Compound  Symmetry  System  Method  Remark  Result
rhombohedral Pt$_{3}$Pd$_{3}$Co  R3m  -  DFT (PBEsol)  -  density of states within about 0.2 eV of the Fermi level 1.462 states/eV per atom; spin polarisation near the Fermi level -11.38 %; largest spin moment on one atom 2.001 μB
monoclinic Sn$_{3}$In$_{2}$F$_{8}$  C2/c  -  r²SCAN+rVV10  -  electron mass (at 20° from c) 0.69 m_e; electron mass (along b) 0.80 m_e; electron mass (at 20° from the normal to the bc plane) 0.97 m_e
CeCo4B4-type Rh$_{4}$LuB$_{4}$  -  -  r2SCAN meta-GGA  -  reflectance (450 nm) 53 %; reflectance (550 nm) 51 %; reflectance (633 nm) 55 %; reflectance (650 nm) 56 %
Nb$_{25}$Ni$_{25}$Ti$_{25}$Zr$_{25}$ metallic glass  -  -  r2SCAN meta-GGA  a learned potential made the glass; this method failed its lab check  total thermal conductivity (100 K) 2.22 W/(m K); total thermal conductivity (150 K) 3.13 W/(m K); total thermal conductivity (200 K) 3.99 W/(m K); total thermal conductivity (250 K) 4.84 W/(m K); total thermal conductivity (400 K) 7.40 W/(m K); total thermal conductivity (500 K) 9.12 W/(m K)
orthorhombic Be$_{2}$GeO$_{4}$  Pnma  -  r2SCAN meta-GGA  -  shear modulus 82 GPa; Young's modulus 201 GPa
monoclinic SnBa$_{2}$Te$_{3}$  C2/c  -  r²SCAN + SOC  -  undoped Seebeck coefficient (900 K) -934 μV/K
tetragonal gold monoiodide  P4$_{2}$/ncm  -  r²SCAN and r²SCAN+rVV10  -  electronic permittivity 6.58; ionic permittivity 1.06; refractive index 2.56; birefringence 0.142; reflectance below the gap 0.193; electronic polarisability 9.91 Å³ per formula unit
rhombohedral Y$_{2}$GeAt$_{2}$  R$\bar{3}$m  -  r²SCAN+rVV10  -  mean electron mass 0.40 electron masses
orthorhombic magnesium orthogermanate  Pnma  mobile electrons  HSE06 + SOC  -  Seebeck coefficient at 900 K (doping 1e+18 per cm³) -518 μV/K; Seebeck coefficient at 900 K (doping 1e+19 per cm³) -322 μV/K; Seebeck coefficient at 900 K (doping 1e+20 per cm³) -145 μV/K
cubic Sn$_{2}$Ac$_{2}$O$_{7}$  Fd$\bar{3}$m  -  r2SCAN meta-GGA  -  elastic constant (C11) 250 GPa; elastic constant (C12) 120 GPa; elastic constant (C44) 85.7 GPa
rhombohedral TiSi$_{3}$C$_{4}$  R3m  at 8 GPa  DFT (PBEsol)  -  lowest optical phonon at the zone centre (negative if imaginary) 99.32 cm⁻¹; mean lattice thermal conductivity at 300 K 130.9 W/(m K); lattice thermal conductivity across the c axis at 300 K 178.0 W/(m K); mean lattice thermal conductivity at 300 K with a single isotope of each element 150.4 W/(m K)
orthorhombic VAgCs$_{2}$S$_{4}$  Fddd  -  r²SCAN+rVV10 and r²SCAN  -  electron Frohlich coupling 6.19; hole Frohlich coupling 4.08; hole polaron binding 73 meV; mean longitudinal polar phonon 17 meV
rhombohedral TaHfBa$_{2}$S$_{6}$  R$\bar{3}$m  -  r2SCAN meta-GGA  -  states at the Fermi level per eV per atom of its element (Ba 5d) 0.019; states at the Fermi level per eV per atom of its element (Hf 5d) 0.20; states at the Fermi level per eV per atom of its element (Ta 5d) 0.40; states at the Fermi level per eV per atom of its element (S 3p) 0.038
orthorhombic CuCeRbSe$_{3}$  Cmcm  -  r²SCAN+rVV10  -  energy above hull 0.0 meV/atom; cohesive energy 4.38 eV/atom; density 5.29 g/cm³
triclinic YAsS$_{4}$  P$\bar{1}$  at 600 K  r²SCAN+rVV10  -  lattice thermal conductivity (a) 1.8 W/(m K); lattice thermal conductivity (b) 1.3 W/(m K); lattice thermal conductivity (c) 0.52 W/(m K)
tetragonal MgRaGe  P4/nmm  -  r2SCAN meta-GGA  -  absorption of a small sphere in water (400 to 700 nm) 11 μm²/μm³; absorption of a small sphere in water (700 to 1350 nm) 1.8 μm²/μm³
orthorhombic scandium oxyiodide  Pmmn  -  HSE06 hybrid DFT  -  theoretical band gap 3.14 eV
tetragonal AgPd$_{2}$Y  P4/mmm  -  r2SCAN meta-GGA  -  permittivity at 633 nm (ε1) 0.50; permittivity at 633 nm (ε2) 23
monoclinic B$_{3}$AsO$_{6}$  C2  -  r2SCAN meta-GGA  -  nearest neighbours (B–O) 1.33 Å; nearest neighbours (As–O) 1.77 Å
Cu3PSe4  Pmn21  -  r2SCAN meta-GGA  -  elastic constant (C44) 26.9 GPa; elastic constant (C55) 27.1 GPa; elastic constant (C66) 29.6 GPa
triclinic PdRb$_{4}$P$_{2}$Se$_{8}$  P$\bar{1}$  -  r²SCAN+rVV10  -  energy above hull 0.0 meV/atom; cohesive energy 3.28 eV/atom; density 4.10 g/cm³
alpha′-Ag3In  Pm-3m  Ag 3d core level, reference: silver, in space group 225  r2SCAN meta-GGA  -  binding energy from the Fermi level 368.67 eV; binding energy shift 0.37 eV; initial state part of the shift 0.35 eV; screening part of the shift 0.02 eV
orthorhombic Ga$_{2}$RhCa  Cmcm  -  r2SCAN meta-GGA  -  reflectance (450 nm) 46 %; reflectance (550 nm) 53 %; reflectance (633 nm) 64 %; reflectance (650 nm) 66 %
trigonal caesium hexafluorohafnate  P$\bar{3}$m1  Ba$_{Cs}$  r²SCAN with HSE06 band edges  further charges may be stable  unpaired electrons (charge +1) 0.00; unpaired electrons (charge 0) 1